First-principles data

When AuLuP2 (space group P4/nmm, #129) is calculated with DFT-PBEsol, the ΔEf is -0.70 eV atom⁻¹. When SrMgZn2Ga (space group Imm2) is calculated with DFT (r2SCAN), the ΔEf is -0.29 eV atom⁻¹. When Pt2NiCo21 (space group Immm, #71) is calculated with SevenNet-l3i5 (machine-learned potential), the ΔEf is -0.01 eV atom⁻¹. When AgBi3O6 (space group P21/c) is calculated with DFT (r2SCAN), the ΔEf is -0.98 eV atom⁻¹. When NiPtHf2Ge2 (space group R3m, #160) is calculated with DFT-PBEsol, the ΔEf is -0.88 eV atom⁻¹. When Cr2La2Ge2N (space group C2/m, #12) is calculated with DFT (r2SCAN), the ΔEf is -0.82 eV atom⁻¹. We ran vdW-DF2 on Ta2Ni3PdAu2 (space group Ibam) (Ibam order with 50% unlike pairs) (remark: doubtful: it includes the strain energy of another functional's geometry) and found that its ΔEf is -0.02 eV atom⁻¹. When Pt4Ba3Ge4 (space group Immm, #71) is calculated with DFT (r2SCAN), the ΔEf is -0.83 eV atom⁻¹. We ran r2SCAN+rVV10 on C16H10ClNO2 (space group P-1, #2) and found that its ΔEf is -0.10 eV atom⁻¹. When PaSrLi2Br8 (space group P-1, #2) is calculated with r2SCAN+rVV10, the ΔEf is -1.84 eV atom⁻¹. When In2Cu4Au3 (space group C2/m, #12) is calculated with SevenNet-l3i5 (machine-learned potential), the ΔEf is -0.07 eV atom⁻¹. When Ba3GeS5 (space group Pnma, #62) is calculated with vdW-DF2, the ΔEf is -1.78 eV atom⁻¹. When Ga2Zn7Ag2 (space group C2/m, #12) is calculated with DFT (r2SCAN), the ΔEf is 0.05 eV atom⁻¹. We ran DFT-PBEsol on Sn2Au3Co3 (space group P-4m2, #115) (remark: doubtful) and found that its ΔEf is 0.10 eV atom⁻¹. We ran r2SCAN+rVV10 on LaGeI (space group P-3m1, #164) and found that its ΔEf is -1.29 eV atom⁻¹. We ran r2SCAN+rVV10 on HgBaKSb (space group F-43m, #216) and found that its ΔEf is -0.81 eV atom⁻¹.